Simulation summary

At the r2SCAN+D3(BJ) level, AgPd4Sn (C2/m) shows a cell volume of 188.8 Å³ and a number of atoms in the cell of 12.

At the DFT-r2SCAN level, BaSeO3 (P21/c) shows a cell volume of 366.8 Å³, a number of atoms in the cell of 20 and a volume per atom of 18.34 Å³.

At the PET-OMat-S (machine-learned potential) level, barium molybdate (I41/amd) shows a cell volume (24 atoms) of 474.8 Å³ and a volume per atom of 19.78 Å³.

According to rev-vdW-DF2, LiHgO (C2/m) has a cell volume (Z = 4) of 219.1 Å³.

At the DFT-PBE level, tungsten phosphide (P-6m2) shows a cell volume (2 atoms) of 29.31 Å³.

At the DFT-r2SCAN level, Ni2Zn3 (P21/m) shows a cell volume of 239.4 Å³ and a number of atoms in the cell of 20.

According to DFT-r2SCAN, Y2PdZn16 (R3m) has a cell volume (hexagonal axes, Z = 3) of 884.1 Å³.

At the DFT-PBE level, As2S6SnTl2 (P-3) shows a cell volume of 297.1 Å³ and a number of formula units Z of 1.

At the DFT (LDA) level, MoS8Sn2Ta (Pmm2) shows a cell volume of 238.8 Å³ and a number of atoms in the cell of 12.

At the DFT-PBE level, Hf3O8Zr (Cmmm) shows a cell volume of 262.8 Å³ and a number of formula units Z of 2.

At the MACE-MPA-0 (machine-learned potential) level, GaNbRu3Ti (Amm2) shows a cell volume (Z = 2) of 177.6 Å³.

At the SevenNet-l3i5 (machine-learned potential) level, GeO6TaY (P312) shows a cell volume (9 atoms) of 112.8 Å³ and a volume per atom of 12.53 Å³.

At the MACE-MPA-0 (machine-learned potential) level, Pb2Sb2Sr (R-3m) shows a cell volume (hexagonal axes) of 553.1 Å³ and a number of formula units Z of 3.

According to DFT-PBEsol, O6Si2Ti (C2) has a cell volume (18 atoms) of 262.7 Å³ and a volume per atom of 14.59 Å³.

At the r2SCAN+rVV10 level, Cl6Na3Sc (P21/c) shows a cell volume (20 atoms) of 457.0 Å³.

At the MACE-MPA-0 (machine-learned potential) level, HgOSbSe (C2) (remark: doubtful) shows a cell volume (Z = 4) of 425.7 Å³.

According to HSE12s+SOC, RuSb4 (C2221) has a cell volume of 498.5 Å³ and a number of formula units Z of 4.

According to PET-OMAD-S (machine-learned potential), AuCuSn2 (P-3m1) has a cell volume of 81.11 Å³, a number of formula units Z of 1 and a volume per atom of 20.28 Å³.

At the DFT-r2SCAN level, ILaO4Y2 (P4/mmm) shows a cell volume of 153.2 Å³ and a number of atoms in the cell of 8.

According to MACE-MPA-0 (machine-learned potential), Na2HgSiO4 (C2221) has a cell volume (Z = 4) of 483.3 Å³.

According to PET-OMat-S (machine-learned potential), Hf2ZnC (P63/mmc) has a cell volume of 132.3 Å³ and a number of formula units Z of 2.

At the DFT-r2SCAN level, NaSSeY (R3m) shows a cell volume (hexagonal axes, 12 atoms) of 289.0 Å³.

At the vdW-DF3-opt2 level, silicon phosphide (R3m) shows a cell volume (hexagonal axes) of 243.5 Å³, a number of atoms in the cell of 12 and a volume per atom of 20.30 Å³.

At the DFT-r2SCAN level, Nb2O7Pb2 (C2/m) shows a cell volume of 334.9 Å³ and a number of formula units Z of 2.